compound	symmetry	theory	volume [Å³/atom]
tetragonal Ca₂CuFeO₃Se	P4/nmm	r2SCAN	14.1
orthorhombic CdZnTe₂	Aem2	PBEsol	30.9